| crystal | symmetry | system | method | median free path (heat carriers) [nm] | median speed (heat carriers) [km/s] | median lifetime (heat carriers) [ps] |
|---|---|---|---|---|---|---|
| Sr2YAlS5 | No. 36 | 600 K | DFT (r2SCAN) | 7.9 | 2.4 | 3.5 |
| ordered Ba1.5Ca0.5Sn | No. 72 | 600 K | DFT (r2SCAN) | 8.7 | 1.6 | 5.0 |
| DyFeO3 | Pnma | at 300 K | r2SCAN+U | 52 | 2.9 | 16 |
| Mg2MnF6 | No. 162 | 600 K | r2SCAN+U | 8.7 | 3.0 | 2.5 |
| AgZnNi2F8 | No. 12 | 600 K | r2SCAN+U | 4.2 | 2.4 | 1.6 |
| CuAl2O4 | No. 141 | 300 K | DFT (r2SCAN) | 8.2 | 4.0 | 2.3 |
| La4NiCo3O12 | P-1 | at 300 K | r2SCAN+U | 21 | 2.8 | 7.3 |
| V2O5 | No. 12 | 300 K | r2SCAN+rVV10 | 24 | 3.5 | 6.3 |
| AgMg2InS4 | No. 8 | 300 K | DFT (r2SCAN) | 7.2 | 1.9 | 3.8 |
| Cr2TeO6 | No. 136 | 600 K | r2SCAN+U | 49 | 4.2 | 9.9 |